Y$_{2}$OS$_{2}$ (P2$_{1}$/c), missing oxygen atom ($\mathrm{v_{O}}$), at the chemical potential limit most favorable to the defect by r²SCAN with HSE06 band edges (remark: further charges may be stable) -> defect formation energy of the +2 charge state for E$_{F}$ at the valence band edge -2.97 eV, defect formation energy of the +1 charge state for E$_{F}$ at the valence band edge -1.18 eV, defect formation energy of the 0 charge state for E$_{F}$ at the valence band edge 1.47 eV
KBi$_{4}$F$_{13}$ (I$\bar{4}$), barium substituting for potassium ($\mathrm{Ba_{K}}$), at the chemical potential limit most favorable to the defect by r²SCAN with HSE06 band edges -> defect formation energy of the +1 charge state for E$_{F}$ at the valence band edge -4.13 eV, defect formation energy of the -1 charge state for E$_{F}$ at the valence band edge 7.14 eV
sulvanite-type copper vanadium telluride, missing copper atom ($\mathrm{Va_{Cu}}$), at the chemical potential limit most favorable to the defect by r²SCAN+rVV10 with HSE06 band edges -> defect formation energy of the 0 charge state for E$_{F}$ at the valence band edge 0.97 eV, defect formation energy of the -1 charge state for E$_{F}$ at the valence band edge 1.06 eV
CaAlO(BO3) (Ccc2), O vacancy, site 8d at 0.15 0.37 0.73, in the growth that favours it most by r²SCAN with HSE06 band edges (remark: further charges may be stable; From another starting structure this defect rearranged the whole cell, so a lower form exists, its energies are upper limits, and its levels may be wrong) -> defect formation energy of the +2 charge state for E$_{F}$ at the valence band edge -5.27 eV, defect formation energy of the +1 charge state for E$_{F}$ at the valence band edge -1.50 eV, defect formation energy of the 0 charge state for E$_{F}$ at the valence band edge 1.86 eV
ZnBe2Se3 (Cc), interstitial H, in the growth that favours it most by r²SCAN with HSE06 band edges -> defect formation energy of the +1 charge state for E$_{F}$ at the valence band edge 1.00 eV, defect formation energy of the -1 charge state for E$_{F}$ at the valence band edge 4.13 eV
γ-BIBO (P2$_{1}$/c), tin substituting for bismuth ($\mathrm{Sn_{Bi}}$), at the chemical potential limit most favorable to the defect by r²SCAN with HSE06 band edges -> defect formation energy of the 0 charge state for E$_{F}$ at the valence band edge 1.39 eV, defect formation energy of the -1 charge state for E$_{F}$ at the valence band edge 3.55 eV
chalcopyrite In$_{0.5}$Ga$_{0.5}$P, oxygen substituting for phosphorus ($\mathrm{O_{P}}$), at the chemical potential limit most favorable to the defect by r²SCAN with HSE06 band edges (remark: further charges may be stable) -> defect formation energy of the +1 charge state for E$_{F}$ at the valence band edge 0.90 eV, defect formation energy of the 0 charge state for E$_{F}$ at the valence band edge 2.02 eV, defect formation energy of the -1 charge state for E$_{F}$ at the valence band edge 3.15 eV, defect formation energy of the -2 charge state for E$_{F}$ at the valence band edge 5.64 eV
CuGa$_{2}$AsTe$_{2}$ (I$\bar{4}$m2), magnesium substituting for copper ($\mathrm{Mg_{Cu}}$), at the chemical potential limit most favorable to the defect by r²SCAN+rVV10 with HSE06 band edges -> defect formation energy of the +1 charge state for E$_{F}$ at the valence band edge 0.31 eV, defect formation energy of the 0 charge state for E$_{F}$ at the valence band edge 1.25 eV
Bi$_{2}$Se$_{2}$S (Pnma), selenium-on-sulfur antisite defect ($\mathrm{Se_{S}}$), at the chemical potential limit most favorable to the defect by r²SCAN+rVV10 with HSE06 band edges (remark: further charges may be stable) -> defect formation energy of the +2 charge state for E$_{F}$ at the valence band edge -0.45 eV, defect formation energy of the 0 charge state for E$_{F}$ at the valence band edge 0.03 eV
Rb$_{3}$Pr$_{3}$P$_{4}$S$_{16}$ (P$\bar{1}$), missing praseodymium atom ($\mathrm{v_{Pr}}$), Wyckoff 2i, x = 0.25, y = 0.47, z = 1.0, growth conditions giving the defect its lowest formation energy by r²SCAN+rVV10 with HSE06 band edges (remark: further charges may be stable) -> defect formation energy of the +3 charge state for E$_{F}$ at the valence band edge 0.13 eV, defect formation energy of the +1 charge state for E$_{F}$ at the valence band edge 0.64 eV, defect formation energy of the 0 charge state for E$_{F}$ at the valence band edge 1.97 eV, defect formation energy of the -1 charge state for E$_{F}$ at the valence band edge 2.74 eV, defect formation energy of the -2 charge state for E$_{F}$ at the valence band edge 4.52 eV, defect formation energy of the -3 charge state for E$_{F}$ at the valence band edge 6.43 eV
Ca$_{4}$As$_{3}$ (Pbam), germanium substituting for arsenic ($\mathrm{Ge_{As}}$), 4f (0, 0.5, 0.12), growth limit minimizing the defect's ΔH$_{f}$ by r²SCAN+rVV10 with HSE06 band edges (remark: further charges may be stable) -> defect formation energy of the 0 charge state for E$_{F}$ at the valence band edge 0.44 eV, defect formation energy of the -1 charge state for E$_{F}$ at the valence band edge 0.58 eV
NaPrO$_{2}$ (I4$_{1}$/amd), missing sodium atom ($\mathrm{v_{Na}}$), at the chemical potential limit most favorable to the defect by r²SCAN with HSE06 band edges (remark: further charges may be stable) -> defect formation energy of the +1 charge state for E$_{F}$ at the valence band edge 2.12 eV, defect formation energy of the 0 charge state for E$_{F}$ at the valence band edge 1.99 eV, defect formation energy of the -1 charge state for E$_{F}$ at the valence band edge 2.69 eV